HSE06 hybrid DFT run on potassium strontium cadmium telluride K₂SrCd₂Te₄ [#12] finished: calculated minimum direct energy gap = 2.118 eV